First-principles data

When LaPr3Ga4O12 (lanthanum praseodymium gallium oxide) in Pm is calculated with r2SCAN (remark: 4f moments left out), the magnetic moment is 0.0 μB/atom.
We ran r2SCAN on SrCa6Sn3N2 (strontium calcium tin nitride) in Cmmm and found that its sunlight absorbed by an opaque piece is 62 %, its daylight through a 10 nm film is 35 %, its width of hyperbolic range is 0.00 eV and its mean interband ε2 from 800 to 2500 nm is 7.5.
When TiCo2Be intermetallic in Fm-3m (double counting: fixed, bands: r2scan, kelvin: 600) is calculated with r2SCAN+DMFT at 600 K with a fixed double counting, paramagnetic, the paramagnet's gap by DMFT is 0.0 eV.
We ran r2SCAN on SrPdSn intermetallic in P-62m and found that its resistivity times mean free path along worst axis is 23.1 ×10⁻¹⁶ Ω m².
We ran rMS-RPBEl on La2MoO6 in I-42m (remark: doubtful) and found that its electron effective mass is 2.18 m_e.
We ran SOGGA on the (1 1 0) surface of V3Al intermetallic in P4/mmm (8.6 Å film) and found that its computed band gap is 0.0 eV. As measured, bulk V3Al (A15, Pm-3n) has a band gap of 0 eV (a metal, no gap).
We ran PBEsol on RbKZrCl6 (rubidium potassium zirconium chloride) in I-4 and found that its formation energy is -2.0 eV/atom.
When Co2Pt2GeSi in P4mm is calculated with r2SCAN, the resistivity times mean free path along worst axis is 24.6 ×10⁻¹⁶ Ω m² and the spin polarisation of current is -12 %.
We ran r2SCAN on Ca5SnS6 (calcium tin sulfide) in C2/m (at 600 K) and found that its lattice thermal conductivity (a) is 2.4 W/(m K), its lattice thermal conductivity (b) is 2.4 W/(m K) and its lattice thermal conductivity (c) is 2.4 W/(m K).
When (NH4)2CrCl5·H2O in Pnma is calculated with r2SCAN+U+rVV10, the quadrupole coupling size (Cr) is 7.91 MHz, the highest NQR line (Cr) is 4.15 MHz, the field gradient Vzz (O) is -16.0 ×10²¹ V/m², the field gradient's asymmetry (O) is 0.53, the quadrupole coupling size (O) is 9.91 MHz and the highest NQR line (O) is 2.83 MHz.
When a Si vacancy (V_Si) in orthorhombic BaSi2 (site 4c at 0.41 0.25 0.59) is calculated with r2SCAN with HSE06 band edges, the zero phonon line (electron capture at charge +1) is 0.73 eV, the relaxation energy (electron capture at charge +1) is 0.20 eV, the mean phonon energy (electron capture at charge +1) is 31 meV, the lower bound on the Huang Rhys factor (electron capture at charge +1) is 6.3, the classical barrier to nonradiative capture (electron capture at charge +1) is 0.36 eV and the emission peak if radiative (electron capture at charge +1) is 0.53 eV.
We ran r2SCAN+rVV10 on the (0 1 0) surface of ZnAuGaSe3 (zinc gold gallium selenide) in Cm and found that its surface energy is 0.3 J/m2.